DFT results

| crystal | symmetry | method | modulus of rigidity [GPa] | Young's modulus of elasticity [GPa] | transverse contraction ratio | ρ_calc [g/cc] | bulk modulus of elasticity [GPa] | universal anisotropy index A^U |
|---|---|---|---|---|---|---|---|---|
| orthorhombic Ir2SmB2 | Fddd, #70 | r2SCAN | 53.1 | 147 | 0.38 | 12.5 | 207 | 2.8 |